Simulation summary

Ba3CdTa2O9 (barium cadmium tantalate) (space group P-3m1), missing barium atom, 2d site at (1/3, 2/3, 0.34) by r2SCAN with HSE06 band edges (remark: further charges may be stable) -> PL FWHM (300 K, electron capture, initial charge -1) 0.72 eV